{"formula": "Sr2PdPtH8", "sg": "C2/m", "xc": "r²SCAN+D3(BJ)", "volume of the unit cell (24 atoms) [Å³]": 288.6}
{"formula": "In₂BiSb₃Te₂", "sg": "#1", "xc": "PET-OMat-S (machine-learned potential)", "volume of the unit cell (Z = 1) [Å³]": 259.5}